First-principles data

| Formula | Symmetry | Case | Method | Remark | Result |
|---|---|---|---|---|---|
| Tl2PbS2 | P-3m1 | - | r2SCAN+rVV10 | - | threshold photon energy ħω_ib for interband absorption 1.16 eV; total solar absorptance of an opaque surface 61 %; fraction of daylight transmitted by a 10-nm-thick film 30 %; width of the hyperbolic region 0.00 eV; avg. Im ε_inter for λ from 800 to 2500 nm 1.3 |
| hafnium telluride (Hf3Te) | Pm-3n, No. 223 | - | DFT-LDA | doubtful: it includes the strain energy of another functional's geometry | formation enthalpy -0.24 eV per atom |
| BC2V4 | Cmcm, No. 63 | - | DFT (r2SCAN) | - | nearest-neighbour bond length d(V–C) 1.98 Å; nearest-neighbour bond length d(V–B) 2.12 Å |
| scandium iridium zinc silicide (Sc2Ir5ZnSi2) | P4/mbm, No. 127 | - | DFT (r2SCAN) | - | average volume of scandium atoms by Bader partitioning 9.9 Å3; average volume of iridium atoms by Bader partitioning 20.8 Å3; average volume of zinc atoms by Bader partitioning 11.2 Å3; average volume of silicon atoms by Bader partitioning 7.7 Å3 |
| Rh6Zn2B | Fm-3m | - | DFT (r2SCAN) | - | absorption cross section per unit volume of a small sphere in water from 400 to 700 nm 18 μm²/μm³; absorption cross section per unit volume of a small sphere in water from 700 to 1350 nm 2.5 μm²/μm³ |
| CsTl2FeCl5 | I4/mcm | - | r2SCAN+U+rVV10 shifted to the HSE06 gap | - | n∞ 1.91; high-frequency dielectric constant ε∞ 3.65; refractive index at 589 nm 1.96; birefringence in the long-wavelength limit 0.031; Δn(589 nm) 0.038; Abbe value 25 |
| Sm2Ti2O5S2 | I4/mmm | - | DFT (r2SCAN) | - | average volume of samarium atoms by Bader partitioning 15.1 Å3; average volume of titanium atoms by Bader partitioning 7.4 Å3; average volume of oxygen atoms by Bader partitioning 14.6 Å3; average volume of sulfur atoms by Bader partitioning 23.7 Å3 |
| double perovskite LiO6ReSr2 | I4/m, No. 87 | - | DFT (r2SCAN) | - | formation energy relative to the convex hull 0.0 meV/atom; cohesive energy per atom 5.55 eV per atom; D_calc 6.33 g cm⁻³; formation energy per atom including spin-orbit coupling -2.572 eV per atom |
| CaTiPt2Ga2 intermetallic | P-3m1, No. 164 | - | DFT (r2SCAN) | - | B0 99 GPa |
| zinc thallium iron oxide (Zn3TlFeO6) | R3m, No. 160 | - | DFT (PBEsol) | - | net magnetization 0.27 μB per atom |
| As2Se2Sr3Zn2 | R-3m, No. 166 | neutral vacancy on the selenium sublattice (V_{Se}), Se-rich | r2SCAN+rVV10 | - | formation enthalpy 4.89 eV |
| W3TeS5 | P321 | - | r2SCAN+rVV10 | - | mean atomic volume 19.7 A^3/atom |
| potassium bismuth plutonium selenide (K3BiPu3Se8) | R-3m, No. 166 | - | r2SCAN+rVV10 | - | cohesive energy per atom 4.07 eV per atom; D_calc 5.99 g cm⁻³; formation energy per atom including spin-orbit coupling -1.520 eV per atom |
| ordered BaSe0.25Te0.75 | Cmmm, No. 65 | +0.8% biaxial strain in the (001) plane | DFT (PBEsol) | - | energy difference ΔE with respect to the unstrained lattice 0.987 meV/atom; mean in-plane stress σ∥ (positive = tensile) 0.487 GPa |
| ordered Hg0.5Cd0.5Se | Cm, No. 8 | - | r2SCAN with spin–orbit coupling | The undoped crystal's own electrons and holes change the coefficient by 10 μV/K or more up to 10¹⁹ per cm³ at 300 K, up to 10¹⁹ at 600 K and up to 10²⁰ at 900 K, and the second set's often at heavier doping and lower temperature too. Those values, of which some even have their sign reversed, hang on the gap, and on giving electrons and holes the same relaxation time. r2SCAN usually makes a gap too narrow. HSE06 gives these bands a gap of 0.54 eV | S (undoped, 300 K) -131 μV K⁻¹; S (undoped, 600 K) -98 μV K⁻¹; S (undoped, 900 K) -84 μV K⁻¹ |
| Ia-3 Dy2O3(110)/P-3m1 Rb2PtC2(10-10) interface | - | - | r2SCAN+rVV10 | - | work of separation 0.82 J m⁻²; shortest distance across the interface 2.52 Å; interface dipole potential 1.80 eV |
| La2RhPdAs2O2 | P-4m2 | - | DFT (r2SCAN) | - | real dielectric function ε1(633 nm) 9.4; imaginary part of the dielectric function at 633 nm 3.5 |
| sodium rhodium zirconium oxide (NaRhZrO4) | Imma, No. 74 | hydrogen at an interstitial site (H_{i}) | r2SCAN with HSE06 band edges | - | zero-phonon energy for hole capture at a centre of charge 0 1.94 eV; Franck-Condon shift dFC for capture of a hole by a center of charge 0 1.32 eV; average phonon energy ⟨ħω⟩ for hole trapping at a defect of charge 0 33 meV; HR factor S, lower limit (h⁺ capture, charge state 0) 39.8; classical barrier ΔEb for non-radiative hole capture in the 0 charge state 0.07 eV |
| scandium bismuth antimonide (Sc5Bi2Sb2) | Cmce, No. 64 | - | DFT (r2SCAN) | - | saturation magnetisation μ_0M_s 0.15 T; spin polarization at EF 22 % |
| CaVSeO6 | P-31c | - | r2SCAN and HSE06 | - | high-frequency dielectric constant ε∞ 3.95; ε0 − ε∞ 9.19; n 1.99; birefringence 0.354; reflectance R (hν < Eg) 0.109; electronic polarizability 12.6 Å³ per formula unit |
| YScMgCo intermetallic | P4mm, No. 99 | - | DFT (r2SCAN) | - | net magnetization 0.26 μB per atom |
| HfRhCu2 intermetallic | I4/mmm, No. 139 | - | DFT (r2SCAN) | - | Hf 5d partial density of states at the Fermi level per eV per Hf atom 0.39; Rh 4d partial density of states at the Fermi level per eV per Rh atom 0.19; Cu 3d partial density of states at the Fermi level per eV per Cu atom 0.086 |
| RbK3Ag2Bi2 | Pm | - | r2SCAN shifted to the HSE06 gap with spin–orbit coupling | - | n∞ 2.88; high-frequency dielectric constant ε∞ 8.32; refractive index at 589 nm 3.72; birefringence in the long-wavelength limit 0.615; Δn(589 nm) 1.631; threshold energy for direct absorption of 1 per micrometer 1.46 eV |
| V0.35Ti0.65O2 | Pnma, No. 62 | disordered solid solution | r2SCAN+U | - | mixing energy 1.3 meV/atom; Ω (regular solution model) 0.017 eV per shared site; total spin moment per atom 0.12 μB per atom; D_calc 4.01 g cm⁻³; excess volume relative to Vegard's law 0.2 % |